Simulation summary

## LaRuAl₄Ge₂ in P4/mmm
r2SCAN results
ε″ (interband, 0.5 eV): 41
ε″ (interband, 0.75 eV): 34
ε″ (interband, 1 eV): 39
ε″ (interband, 1.25 eV): 35
ε″ (interband, 1.5 eV): 29
ε″ (interband, 2 eV): 23

## ordered MgSn₀.₅Ge₀.₅N₂ in Pmn2₁, (110) slab, terminated by SnN over Mg
r2SCAN results
outward relaxation of surface N atoms relative to the slab center: -0.01 angstrom
outward relaxation of surface Sn atoms relative to the slab center: -0.25 angstrom